Computed values

Ti$_{3}$SiC$_{2}$ on a CdSe(0001) substrate
functional: r²SCAN with HSE06 band edges
remark: this method failed a lab check: a barrier's change between two contacts on one III–V crystal; this method failed a lab check: a barrier's change between two nitrides or other such compounds on Si or Ge
n-type SBH: -0.29 eV
p-type SBH: 1.70 eV

Fm-3m YSb(100) on P63mc GaN(10-10)
functional: r²SCAN+rVV10 with HSE06 band edges
remark: this method failed a lab check: a barrier's change between two metals on one substrate
n-type SBH: 1.43 eV
p-type SBH: 1.77 eV

PbF$_{2}$(111) covered by Pb(111)
functional: r²SCAN+rVV10 with HSE06 band edges
n-type SBH: 1.90 eV

HfRh$_{3}$ on a Ga$_{2}$AsP(001) substrate
functional: r²SCAN with HSE06 band edges
remark: this method failed its lab check
n-type SBH: 1.04 eV
p-type SBH: 0.76 eV

orthorhombic YGe$_{3}$(001)/cubic BAs(111)B interface
functional: r²SCAN+rVV10 with HSE06 band edges
remark: this method failed a lab check: a barrier's change between two metals on one substrate
n-type SBH: 1.57 eV
p-type SBH: 0.18 eV

ZrN(100) contact to 1L-SnO
functional: r²SCAN+rVV10 with HSE06 band edges
remark: this method failed a lab check: a barrier's change between two contacts, against spectra
n-type SBH: 1.05 eV
p-type SBH: 2.94 eV

MgY on an AlGaN$_{2}$(000$\bar{1}$) substrate
functional: r²SCAN with HSE06 band edges
remark: this method failed its lab check
n-type SBH: 1.64 eV
p-type SBH: 2.54 eV

Pt$_{2}$Si on a Ge(001) substrate
functional: r²SCAN with HSE06 band edges
n-type SBH: 0.682 eV
p-type SBH: -0.0290 eV

ε-Ni$_{3}$N(11$\bar{2}$1)/triclinic In$_{4}$Sn$_{3}$O$_{12}$(001) interface
functional: r²SCAN+rVV10 with HSE06 band edges
remark: this method failed a lab check: a barrier's change between two metals on one substrate
n-type SBH: -0.383 eV
p-type SBH: 3.16 eV

Mo(110) contact to 1L-WSi$_{2}$N$_{4}$
functional: r²SCAN+rVV10 with HSE06 band edges
remark: this method failed a lab check: a barrier's change between two contacts, against spectra
n-type SBH: 0.304 eV
p-type SBH: 2.39 eV

B1 NdTe(100)/cubic SrSe(100) interface
functional: r²SCAN+rVV10 with HSE06 band edges
remark: this method failed a lab check: a barrier's change between two metals on one substrate; 4f levels left out
n-type SBH: 0.225 eV
p-type SBH: 2.72 eV

monolayer GeS on Ti(11-20)
functional: r²SCAN+rVV10 with HSE06 band edges
remark: the sheet didn't stay whole; this method failed a lab check: a barrier's change between two contacts, against spectra
n-type SBH: 1.55 eV
p-type SBH: 0.846 eV

hexagonal Pt$_{2}$B(0001)/B3 AlSb(111)B interface
functional: r²SCAN+rVV10 with HSE06 band edges
remark: this method failed a lab check: a barrier's change between two metals on one substrate
n-type SBH: 0.995 eV
p-type SBH: 0.559 eV

PtSi on a Si(111) substrate, with segregated Au
functional: r²SCAN with HSE06 band edges
remark: this method failed its lab check
n-type SBH: 0.70 eV
p-type SBH: 0.42 eV

cubic Co$_{2}$MnSi(211)/rhombohedral KLaTe$_{2}$(0001) interface
functional: r²SCAN+rVV10 with HSE06 band edges
remark: this method failed a lab check: a barrier's change between two metals on one substrate
n-type SBH: 0.612 eV
p-type SBH: 1.35 eV

Mo(110) on ZnF2(100) (rutile structure)
functional: r²SCAN+rVV10 with HSE06 band edges
remark: the interface didn't stay intact
n-type SBH: 1.47 eV